Crystal  System  Theory  Total moment difference (final − initial) [Bohr magnetons]
perovskite KUO3  neutral K vacancy defect, K-rich conditions  r2SCAN+U  1